Simulation summary

Formula	Space group	Method	Unit cell volume [Å³]	Number of formula units Z
cadmium manganese selenide CdMn3Se4	P3m1	MACE-MPA-0 (machine-learned potential)	220.1	1